Calculated properties

| Compound | Symmetry | Functional | Result |
|---|---|---|---|
| Pb4SnSe5 | R-3m | GFN1-xTB (tight binding) | unit cell volume (hexagonal axes, 30 atoms) 755.9 Å³ |
| Ba2LaNbO6 | C2/m | PBEsol | conventional cell volume 317.8 Å³; number of formula units Z 2 |
| In₂MgTe₃ | I4/mmm, No. 139 | r²SCAN+rVV10 | unit-cell volume (12 atoms) 344.2 Å³; volume per atom 28.68 Å³ |
| CaMn₂SbBi | P3m1, No. 156 | LDA | unit-cell volume (5 atoms) 117.0 Å³ |
| Al₄TeSe₂S | P3, No. 143 | PBE+D3(BJ) | unit cell volume 604.8 Å³; number of formula units Z 3 |
| Ga6P5As | R3 | SevenNet-0 (machine-learned potential) | unit cell volume (hexagonal axes, 36 atoms) 766.7 Å³ |
| Sr4CrV3O12 | Cmmm | r²SCAN+U | unit-cell volume (40 atoms) 455.2 Å³ |
| ReV₂O₆Cl₂ | P3̄m1, No. 164 | r²SCAN+rVV10 | unit cell volume (Z = 1) 174.8 Å³ |
| TiMgSc₂B₄N₂ | R3̄m, No. 166 | r²SCAN | cell volume (hexagonal axes) 600.6 Å³; number of atoms in the cell 60; volume per atom 10.01 Å³ |
| SnCd₄Te₅ | R3m, No. 160 | r²SCANh+SOC | volume of the unit cell (hexagonal axes) 1110 Å³; number of atoms in the cell 30 |
| CdMg₄S₅ | R3m, No. 160 | PBE+D3(BJ) | unit cell volume (hexagonal axes, 30 atoms) 699.8 Å³; volume per atom 23.33 Å³ |
| ZrTiGeSi3 | C2 | r²SCAN | volume of the conventional unit cell 189.4 Å³; number of formula units Z 2 |
| CaBa₃ | P4/mmm, No. 123 | PET-OMAD-S (machine-learned potential) | volume of the unit cell 213.2 Å³; number of atoms in the cell 4 |
| Eu2FeH6 | Fm-3m | PBEsol | conventional cell volume 361.3 Å³; number of formula units Z 4 |
| Ag₃K₃As₂ | R3̄m, No. 166 | r²SCAN+D3(BJ) | cell volume V (hexagonal axes) 640.7 Å³; number of formula units Z 3; volume per atom 26.69 Å³ |
| 4H-ZnS | - | r²SCAN | cell volume (Z = 4) 156.7 Å³ |
| AuHf₂ | I4/mmm, No. 139 | PET-OMat-S (machine-learned potential) | unit-cell volume (Z = 2) 123.3 Å³ |
| MoNpUB₆ | Pbam, No. 55 | r²SCAN | cell volume V (Z = 4) 392.0 Å³; volume per atom 10.89 Å³ |
| Ti3Co4Pt | R-3m | HSE06 | volume of the unit cell (hexagonal axes, 24 atoms) 299.1 Å³ |
| GaFe₂Si | P6̄m2, No. 187 | PBEsol | unit cell volume (12 atoms) 160.2 Å³ |
| Al₂CuPdLa | P4/nmm, No. 129 | r²SCAN | cell volume V 191.2 Å³; number of formula units Z 2; volume per atom 19.12 Å³ |
| GaPdO₂ | P6₃/mmc, No. 194 | SevenNet-l3i5 (machine-learned potential) | volume of the unit cell (Z = 2) 96.05 Å³ |
| Sn₃Ga₂In | I4̄m2, No. 119 | PET-OMAD-S (machine-learned potential) | volume of the unit cell (Z = 2) 286.9 Å³ |
| Fr2NaInF6 | Fm-3m | LDA+SOC | unit cell volume 676.4 Å³; number of formula units Z 4 |
| Nb4CN3 | Pmm2 | PBEsol | volume of the unit cell (Z = 1) 86.27 Å³ |
| ilmenite-type SnMgO₃ | R3̄, No. 148 | PBE | unit cell volume (hexagonal axes) 358.5 Å³; number of atoms in the cell 30; volume per atom 11.95 Å³ |
| In₄LaCa | Imm2, No. 44 | r²SCAN | volume of the conventional unit cell (Z = 2) 335.0 Å³ |
| MgBaO₂ | P4/mmm, No. 123 | vdW-DF2 | unit cell volume (4 atoms) 72.78 Å³ |
| AlAuTe₂ | I4̄2d, No. 122 | PBEsol | cell volume V 471.4 Å³; number of atoms in the cell 16; volume per atom 29.46 Å³ |
| Ga₂SrBaLi₂N₄ | P2₁/c, No. 14 | r²SCAN+rVV10 | unit cell volume 555.2 Å³; number of formula units Z 4; volume per atom 13.88 Å³ |
| BiLuO₃ | Pnma, No. 62 | PBEsol | unit cell volume (20 atoms) 284.1 Å³; volume per atom 14.21 Å³ |
| Ti₂Ge | Pnma, No. 62 | r²SCAN | unit cell volume (12 atoms) 190.7 Å³ |